Crystal; Space group; Case; Theory; Remark; Result
Ba₃SiO₅; I4/mcm; substitutional La impurity at the Ba site, site 8h at 0.18 0.68 0; r2SCAN with HSE06 band edges; further charges may be stable; "number of unpaired electrons (q = +1) 0.00; number of unpaired electrons (q = 0) 1"
vanadium sulfide V₃S₂; I4/mmm; -; rVV10; -; "electronic density of states near the Fermi level (within about 0.2 eV) 0.712 states/eV per atom; G_Hill 46.94 GPa; isotropic Young's modulus in the Voigt–Reuss–Hill (VRH) scheme 117.0 GPa; c11 297.2 GPa; c12 78.20 GPa; c13 17.08 GPa"
melt-quenched amorphous 33.6In₂O₃–35.8SnO₂–15.7Ga₂O₃–14.9GeO₂ (mol%); -; -; r2SCAN with HSE06's shift; a learned potential made the glass; real part of the refractive index at 633 nm 2.039
Ca-Ru-In compound Ca₂RuIn; Fm-3m; -; DFT (r2SCAN); -; "largest site-resolved magnetic moment 0.93 μB; μ0M 0.00 T; spin polarization ratio at the Fermi energy (absolute value) 0.00 %; energy of the lowest non-ferromagnetic order relative to the ferromagnetic state -27 meV per magnetic atom"
rubidium cadmium neptunium sulfide Rb₂CdNp₃S₈; Cm; -; r2SCAN+rVV10; -; "E_coh 4.60 eV per atom; ρ_calc 4.70 g/cc; ΔEf with SOC -1.589 eV per atom"
BaTe₄O₉; C2/c; -; hybrid DFT (HSE06); -; formation energy -1.3 eV per atom
indium aluminum chromium sulfide InAl₂CrS₆; C2/c; at 600 K; DFT (r2SCAN); -; "grain-interior phonon thermal conductivity parallel to a at 100 nm grain size 1.3 W/(m·K); lattice thermal conductivity along the b axis within a single 100 nm grain 1.3 W/(m·K); c-axis lattice thermal conductivity of a single 100 nm grain 1.7 W/(m·K)"
Sr-La-Ag-Sn compound SrLaAg₂Sn₂; P-3m1; -; vdW-DF-cx; -; mean atomic volume 27 Å^3/atom
BaSO₄; I4₁/amd; -; hybrid DFT (HSE06); -; "theoretical minimum direct band gap 7.74 eV; bandgap calculated with spin–orbit coupling (SOC) 7.74 eV"
barium scandium iron oxide Ba₂ScFeO₆; Fm-3m; -; LC-ωPBE; not the ground state; lowest ω_opt(Γ) (< 0 if imaginary) 105.6 cm-1
NiCN₂; P6₃/mmc; -; DFT (r2SCAN); -; "⟨q_Bader⟩(Ni) 1.21 e; ⟨q_Bader⟩(C) 1.76 e; ⟨q_Bader⟩(N) -1.49 e"
Sc₂AsSe; R-3m; (0001) facet, terminated by half a plane of Se over Sc; DFT (r2SCAN); -; direction-averaged surface stress (tensile positive) -0.1 N/m
sodium magnesium telluride Na₁₄Mg₂Te₉; P-3; substitutional F impurity at the Te site, site 6g at 0.05 0.69 0.66, in the growth that favours it most; r2SCAN+rVV10 with HSE06 band edges; -; defect formation energy with EF halfway between the VBM and CBM 1.31 eV
LaTiF6; Immm; -; r2SCAN+U; -; ρ_calc 3.11 g/cc
sodium zirconium molybdenum oxide Na₂ZrMo₃O₁₂; C2/c; -; r2SCAN shifted to the HSE06 gap; -; "direct optical absorption onset E_onset at 1 μm⁻¹ 4.25 eV; theoretical absorption threshold measured from the band-gap energy 0.07 eV; direct optical absorption onset E_onset at 10 μm⁻¹ 4.68 eV; absorption coefficient at 589 nm from direct transitions 0.00 per μm; ideal PCE at 0.5 μm absorber thickness (direct transitions only) 0.0 %"
Ir-Rh-Al compound Ir₂RhAl₃; Cmmm; -; MACE-MPA-0 (machine-learned potential); without LO-TO splitting; ω_max(Γ) 332 cm-1